DFT results

| Compound | Space group | Method | Energy spacing of the two uppermost valence bands [eV] |
|---|---|---|---|
| monoclinic LaSnF7 | P21/c | DFT (r2SCAN) | 0.00 |